crystal  symmetry  functional  result
tetragonal Rh5Mn3B2  P4/mbm  r2SCAN  main component Vzz of the EFG tensor at B 0.38 ×10²¹ V/m²; quadrupole asymmetry parameter for boron 0.48; absolute value of the nuclear quadrupole coupling constant of boron 0.376 MHz; highest B NQR frequency 0.195 MHz
orthorhombic Ga4Ru3Ni  Pmmm  r2SCAN  main component Vzz of the EFG tensor at Ni -1.11 ×10²¹ V/m²; quadrupole asymmetry parameter for nickel 0.07; absolute value of the nuclear quadrupole coupling constant of nickel 4.36 MHz; highest Ni NQR frequency 2.18 MHz